DFT results

Q: What does r²SCAN with HSE06 band edges give for Ag on the Sb site in AgGeSbO5 (C2/c) (remark: further charges may be stable)?
A: The Franck–Condon shift for hole capture at charge -1 is 0.41 eV.

Task: estimate the r²SCAN with HSE06 band edges result for Rh on the Ta site in Sr2RhTaO6 (strontium rhodium tantalum oxide) (I4/m) (remark: further charges may be stable).
Answer: Franck–Condon shift for hole capture at charge -2 0.39 eV, mean phonon energy Eph for capture of a hole by the -2 charge state 40 meV and HR factor S, lower limit (h⁺ capture, charge state -2) 9.6